Simulation summary

In2Ga3Sb5 in I-4m2
functional: HSE06 hybrid DFT
volume of the conventional unit cell: 626.5 Å³
number of atoms in the cell: 20
volume per atom: 31.32 Å³

Al5N3PAs in R3m
functional: PET-OMAD-S (machine-learned potential)
volume of the conventional unit cell (hexagonal axes, 30 atoms): 425.5 Å³